First-principles data

Crystal & Space group & Method & Remark & Result \\
\hline
cubic Laves phase SrRh₂ & - & r2SCAN & - & unit cell volume 454.8 Å³; number of formula units Z 8 \\
GeSnO3 & Pm-3m & r2SCAN & - & volume of the conventional unit cell (5 atoms) 64.75 Å³ \\
PbZn(BO₃)₂ & P2/c & r2SCAN+rVV10 & - & volume of the unit cell (20 atoms) 212.2 Å³ \\
Rb₂TlScI₆ & Fm3̄m & HSEsol & - & cell volume V (Z = 4) 1833 Å³ \\
Li₃FeN₂ & Ibam & r2SCAN & - & conventional cell volume 207.4 Å³; number of atoms in the cell 24 \\
CdPb3Ga4O10 & P1 & r2SCAN & - & cell volume V (18 atoms) 271.8 Å³; volume per atom 15.10 Å³ \\
LaTi2CoIr & Cmcm & r2SCAN & - & unit cell volume (20 atoms) 375.4 Å³ \\
LiTcO₂ & R3̄m & SCAN & - & unit cell volume (hexagonal axes, Z = 3) 103.8 Å³; volume per atom 8.650 Å³ \\
Mg₂Cu₃Bi & R3̄m & vdW-DF-cx & - & volume of the conventional unit cell (hexagonal axes, 18 atoms) 323.0 Å³ \\
Ru₂Ir₃Co₂ & C2/m & r2SCAN & - & conventional cell volume (14 atoms) 184.8 Å³; volume per atom 13.20 Å³ \\
NaSr4GaAs2Te3 & P2/m & r2SCAN+rVV10 & - & unit cell volume (Z = 2) 700.7 Å³ \\
Hf2FePd9 & P-3m1 & HISS & not the ground state & unit cell volume 184.1 Å³; number of atoms in the cell 12 \\
alpha-quartz GeO₂ & - & LDA & - & conventional cell volume 116.2 Å³; number of formula units Z 3 \\
NiPd & R-3m & PBEsol & - & cell volume V (hexagonal axes) 76.15 Å³; number of formula units Z 3 \\
SnSi₄Ge₅ & Imm2 & PBEsol & - & volume of the unit cell (20 atoms) 450.2 Å³; volume per atom 22.51 Å³ \\
Sn₇Ge₃PbSi & P3m1 & HSE06 & - & cell volume V 372.8 Å³; number of formula units Z 1 \\
TaP₂ & P6/mmm & SCAN & - & unit cell volume 43.35 Å³; number of atoms in the cell 3 \\
MnFeP₄ & P2/m & r2SCAN & - & unit cell volume 77.82 Å³; number of atoms in the cell 6 \\
reidite (ZrSiO₄) & I4₁/a & MACE-MPA-0+D3(BJ) (machine-learned potential) & - & volume of the unit cell 242.1 Å³; number of formula units Z 4; volume per atom 10.09 Å³ \\
Cu₆ZnGa & P6̄m2 & PET-MAD-S 1.6 (machine-learned potential) & - & unit cell volume (8 atoms) 96.09 Å³; volume per atom 12.01 Å³ \\
hexagonal TaSi₂ & - & LDA & - & cell volume 126.4 Å³; number of formula units Z 3; volume per atom 14.04 Å³ \\
TaCu2Al & Fm-3m & r2SCAN+SOC & - & cell volume 221.8 Å³; number of atoms in the cell 16; volume per atom 13.86 Å³ \\
Zr2Pt & Pnma & r2SCAN & - & cell volume 250.4 Å³; number of formula units Z 4 \\
Pt₄SiGe & Pmn2₁ & PBEsol & - & conventional cell volume 179.3 Å³; number of atoms in the cell 12 \\
V₇SiO₂₀ & P1̄ & r2SCAN+U & - & volume of the conventional unit cell (Z = 2) 771.7 Å³; volume per atom 13.78 Å³ \\
LaTh₃C₄ & Pm3̄m & r2SCAN+rVV10 & - & cell volume V (Z = 1) 152.8 Å³ \\
Fe₃PdP & Pm3̄m & PBEsol & - & unit cell volume (Z = 1) 69.79 Å³ \\
MnFe₃F₁₀ & P2/c & r2SCAN+U & - & unit-cell volume (28 atoms) 369.6 Å³ \\
hexagonal diamond (C) & - & PBE & - & volume of the unit cell 22.85 Å³; number of atoms in the cell 4 \\
Zr₃O₃N₂ & Cc & r2SCAN & - & conventional cell volume (32 atoms) 462.7 Å³; volume per atom 14.46 Å³ \\
Al₃NPAs & P3m1 & r2SCAN & - & unit cell volume (Z = 1) 105.4 Å³; volume per atom 17.56 Å³ \\
TaNbRu & I4mm & HSE06 & - & cell volume (Z = 2) 98.18 Å³ \\